Simulation summary

We ran r²SCAN on CuFeIO6 (Pc) and found that its electron DOS mass mde is 13 mₑ, its 300 K effective density of conduction-band states NC is 1.1e+21 cm⁻³, its energy separation to the next conduction band of the same spin is 0.00 eV, its hole effective mass is 8.4 mₑ, its hole DOS effective mass is 8.0 mₑ and its effective density of states in the valence band at 300 K is 5.6e+20 cm⁻³.
We ran vdW-DF2 on Au5Se (P-62m, hexagonal) and found that its average volume per atom is 21.2 A^3/atom.
When moskvinite YNa2KSi6O15 is calculated with r²SCAN, the formation enthalpy is -3.00 eV per atom.
When GaZn4Pd3La2 (P-4m2, tetragonal) is calculated with r²SCAN, the shear elastic modulus is 14.5 GPa, the modulus of elasticity is 41.4 GPa, the Poisson coefficient is 0.43, the ρ is 7.93 g/cc, the bulk modulus of elasticity is 90.7 GPa and the universal elastic anisotropy (AU) is 2.5.
We ran r²SCAN on Cu2YLaO2Se2 (P4mm, tetragonal) and found that its shear elastic modulus is 32.4 GPa, its modulus of elasticity is 86.4 GPa, its Poisson coefficient is 0.33, its ρ is 6.55 g/cc, its bulk modulus of elasticity is 83.9 GPa and its universal elastic anisotropy (AU) is 1.4.
We ran r²SCAN on the Sb 3d core level of stibioclaudetite (SbAsO3) (P21/c) (reference: antimony, in space group 166) and found that its EB referred to the valence-band maximum (VBM) is 528.51 eV, its core-level binding energy shift is 0.31 eV, its core-level shift excluding final-state screening is -1.48 eV and its final-state contribution to the core-level shift is 1.79 eV.
We ran r²SCAN on ZnV4GeN2 (P-6m2, hexagonal) and found that its DOS at the Fermi level is 0.45 per eV per atom.
When Ca3Y2ScSe6 (C2/m) is calculated with r²SCAN, the absorptive part of the interband relative permittivity at 0.5 eV is 2.7, the absorptive part of the interband relative permittivity at 0.75 eV is 1.3, the absorptive part of the interband relative permittivity at 1 eV is 3.4, the absorptive part of the interband relative permittivity at 1.25 eV is 5.7, the absorptive part of the interband relative permittivity at 1.5 eV is 2.9 and the absorptive part of the interband relative permittivity at 2 eV is 1.6.
When pyrochlore Nb2Ca2O7 is calculated with r²SCAN, the Nb quadrupolar coupling constant CQ (absolute value) is 21.1 MHz and the highest zero-field quadrupole resonance frequency of the Nb nuclei is 3.51 MHz.
When the (10-13) face of CaSe (P6_3/mmc, hexagonal) is calculated with r²SCAN, the surface energy per unit area is 0.69 J/m2.
When C8H8O4Zn (P-1) is calculated with r2SCAN+rVV10, the elastic constant C44 is 7.3 GPa, the elastic constant C55 is 11.2 GPa, the elastic constant C66 is 11.7 GPa, the elastic constant C14 is 1.8 GPa, the elastic constant C15 is 1.2 GPa and the elastic constant C16 is 5.8 GPa.
When Na2Cu(SO4)2·2H2O (P21/c) is calculated with r²SCAN, the magnetic moment per atom is 0.05 μB per atom.